Computed values

[r2SCAN] cubic V2SiO7 (space group Pa-3), interstitial C (C_i) (remark: with the framework broken): binding energy of one added C atom = -3.10 eV